LiGe [I41/amd]; r²SCAN; total magnetic moment 0.00 μB/formula unit
Ir3Se5Br [Cm, #8]; r2SCAN+rVV10; total spin moment per formula unit 0.00 μB
IrCaGe [P4/nmm, #129]; r²SCAN; net magnetic moment 0.00 μB per formula unit
NaSCN [Pca21]; PBEsol; total magnetic moment 0.00 μB per formula unit
Ni3Li [I4/mmm]; vdW-DF (remark: another spin order may be lower); net moment per formula unit 1.23 μB
CaTl2O2 [R-3m, #166]; HSE06; magnetic moment 0.00 μB/formula unit
NiCo2Pt3 [Cmmm, #65]; PBE; total magnetic moment 5.60 μB per formula unit
Al2FeNiLa [P4/nmm, #129]; r²SCAN (remark: another spin order may be lower); magnetic moment 1.74 μB/formula unit